Computed values

At the PBEsol+DMFT level, orthorhombic GaZn₂Co₆V₃ (space group Immm, orthorhombic) shows an electronic heat capacity coefficient γ of 68.02 mJ/(mol K²).

At the PBEsol+DMFT level, Au4NiGa (space group Cmmm) shows an electronic heat capacity coefficient γ of 7.494 mJ/(mol K²).

At the PBEsol+DMFT level, tetragonal TiPt₄CoRu₂ (space group P4/mmm, tetragonal) (remark: not the ground state) shows an electronic heat capacity coefficient γ of 50.696 mJ/(mol K²).

According to PBEsol+DMFT, orthorhombic Al₄Ni₂CoRh (space group Amm2, orthorhombic) has an electronic heat capacity coefficient γ of 13.576 mJ/(mol K²).

At the PBEsol+DMFT level, tetragonal Cu₃WTi₄ (space group P4/mmm, tetragonal) shows an electronic heat capacity coefficient γ of 47.576 mJ/(mol K²).

At the PBEsol+DMFT level, PtPd2Cd (space group P4/mmm) shows an electronic heat capacity coefficient γ of 6.440 mJ/(mol K²).

According to PBEsol+DMFT, a thin (101̄0)-oriented layer of SnTi₂ (around 8 angstroms thick, outermost tin swapped out for lead) has an electronic heat capacity coefficient γ of 8.400 mJ/(mol K²).

At the PBEsol+DMFT level, cubic FeMn₇ (space group Fm3̄m, cubic) shows an electronic heat capacity coefficient γ of 47.904 mJ/(mol K²).

At the PBEsol+DMFT level, orthorhombic ZnIr₂Mo (space group Cmmm, orthorhombic) shows an electronic heat capacity coefficient γ of 5.020 mJ/(mol K²).

According to PBEsol+DMFT, orthorhombic Co₂W (space group Immm, orthorhombic) has an electronic heat capacity coefficient γ of 15.477 mJ/(mol K²).

At the PBEsol+DMFT level, orthorhombic GaRuMg (space group Pmmm, orthorhombic) shows an electronic heat capacity coefficient γ of 4.449 mJ/(mol K²).

According to PBEsol+DMFT, cubic InCo₂Ta(110) (space group Fm3̄m, cubic) (d_slab = 6.4 Å) has an electronic heat capacity coefficient γ of 12.808 mJ/(mol K²).

At the PBEsol+DMFT level, tetragonal TiCuP₂ (space group P4/nmm, tetragonal) (same cell size and shape as CuZrP₂) shows an electronic heat capacity coefficient γ of 5.020 mJ/(mol K²).

At the PBEsol+DMFT level, tetragonal Ga₃Co₄V (space group P4/mmm, tetragonal) shows an electronic heat capacity coefficient γ of 40.168 mJ/(mol K²).

At the PBEsol+DMFT level, the (010) surface of Pt4NiGa (space group Cmmm) (11.1 Å film) shows an electronic heat capacity coefficient γ of 22.236 mJ/(mol K²).

According to PBEsol+DMFT, trigonal ZrV₄S₁₀ (space group P3̄m1, trigonal) (-3% biaxial strain parallel to (0001), zero out-of-plane strain) has an electronic heat capacity coefficient γ of 43.27 mJ/(mol K²).

According to PBEsol+DMFT, tetragonal NbTa₂HfC₄ (space group P4/mmm, tetragonal) has an electronic heat capacity coefficient γ of 6.056 mJ/(mol K²).

According to PBEsol+DMFT, monoclinic FeS₂I (space group C2/m, monoclinic) has an electronic heat capacity coefficient γ of 14.672 mJ/(mol K²).

According to PBEsol+DMFT, orthorhombic InNbTi₂ (space group Cmmm, orthorhombic) has an electronic heat capacity coefficient γ of 11.496 mJ/(mol K²).

At the PBEsol+DMFT level, tetragonal TlFe₂S₂ (space group I4/mmm, tetragonal) shows an electronic heat capacity coefficient γ of 4.605 mJ/(mol K²).

At the PBEsol+DMFT level, D019 InNi₃(0001) (d_slab = 10.4 Å) shows an electronic heat capacity coefficient γ of 39.008 mJ/(mol K²).

According to PBEsol+DMFT, rhombohedral Sn₃Ni₂Cu₄Sb₃ (space group R32, rhombohedral) has an electronic heat capacity coefficient γ of 12.74 mJ/(mol K²).

According to PBEsol+DMFT, Mo15Ru (space group Pm-3m) has an electronic heat capacity coefficient γ of 27.33 mJ/(mol K²).

According to PBEsol+DMFT, tetragonal cobalt monoselenide (CoSe) (space group P4₂/mmc, tetragonal) has an electronic heat capacity coefficient γ of 16.970 mJ/(mol K²).